Computed values

## LiPdH (space group P4/mmm)
anisotropic Eliashberg theory in r²SCAN results
anisotropic Eliashberg Tc (r2SCAN): 0.0 K

## Tl2In (space group I4/mmm)
anisotropic Eliashberg theory in r²SCAN results
anisotropic Eliashberg Tc (r2SCAN): 3.9 K

## Sr2Ru2Rh3B4 (space group Fmmm)
anisotropic Eliashberg theory in r²SCAN results
anisotropic Eliashberg Tc (r2SCAN): 3.3 K

## H1 N4 Ti5 (space group R-3m, rhombohedral)
anisotropic Eliashberg theory in r²SCAN results
anisotropic Eliashberg Tc (r2SCAN): 19.6 K

## B4 Ir2 Rh3 Sr2 (space group Fmmm, orthorhombic)
anisotropic Eliashberg theory in r²SCAN results
anisotropic Eliashberg Tc (r2SCAN): 13.4 K

## Ca3 Hg2 (space group P4/mbm, tetragonal)
anisotropic Eliashberg theory in r²SCAN results
anisotropic Eliashberg Tc (r2SCAN): 0.0 K

## TlSe (space group R-3m)
anisotropic Eliashberg theory in r²SCAN results
anisotropic Eliashberg Tc (r2SCAN): 0.2 K

## La2 Pb1 Pd2 (space group P4/mbm, tetragonal)
anisotropic Eliashberg theory in r²SCAN results
anisotropic Eliashberg Tc (r2SCAN): 0.4 K

## Au2 Pd1 (space group I4/mmm, tetragonal)
anisotropic Eliashberg theory in r²SCAN results
anisotropic Eliashberg Tc (r2SCAN): 0.0 K

## TiRuIrIn (space group P42/mmc)
anisotropic Eliashberg theory in r²SCAN results
anisotropic Eliashberg Tc (r2SCAN): 0.0 K

## Be2 Cu1 Pt1 (space group Fm-3m, cubic)
anisotropic Eliashberg theory in r²SCAN results
anisotropic Eliashberg Tc (r2SCAN): 1.4 K

## ScMgPd (space group P-62m)
anisotropic Eliashberg theory in r²SCAN results
anisotropic Eliashberg Tc (r2SCAN): 2.3 K

## H1 In2 Ti6 (space group P-3m1, trigonal)
anisotropic Eliashberg theory in r²SCAN results
anisotropic Eliashberg Tc (r2SCAN): 3.2 K

## Na2PdZnH6 (space group Fm-3m)
anisotropic Eliashberg theory in r²SCAN results
anisotropic Eliashberg Tc (r2SCAN): 7.7 K

## C4 Y1 (space group Cmcm, orthorhombic)
anisotropic Eliashberg theory in r²SCAN results
anisotropic Eliashberg Tc (r2SCAN): 0.5 K

## Ag1 Te2 (space group Pa-3, cubic)
anisotropic Eliashberg theory in r²SCAN results
anisotropic Eliashberg Tc (r2SCAN): 2.8 K